Calculated properties

According to r2SCAN and HSE06, CaCoOS in P63mc, No. 186 (remark: signs depend on the cell's orientation) has a piezoelectric strain coefficient d15 of 7.7 pC/N, a piezoelectric strain coefficient d31 of 3.9 pC/N and a piezoelectric strain coefficient d33 of -4.9 pC/N. According to r2SCAN meta-GGA, Sc2Si2O7 in P21/c has a ρ_calc of 3.34 g cm⁻³, an energy above the convex hull of competing phases of 64 meV per atom and a cohesive energy per atom of 6.77 eV/atom. In experiments on Sc2Si2O7 (thortveitite, C2/m), the density is 3.3 g/cm³.